Crystal & Symmetry & Functional & Result \\
\hline
monoclinic TaNb2WS2O6 & Cm & rev-vdW-DF2 & volume of the conventional unit cell 347.4 Å³; number of atoms in the cell 24 \\
orthorhombic TbPr2MnB7 & Cmcm & DFT (PBE) & volume of the conventional unit cell (Z = 4) 548.2 Å³ \\